crystal & symmetry & system & theory & remark & formation energy (E$_{F}$ = E$_{g}$/2) [eV] \\
\hline
CsNaTe & P4/nmm & Mg on Na's site, in the growth that favours it most & r2SCAN+rVV10 with HSE06 band edges & further charges may be stable & -0.27 \\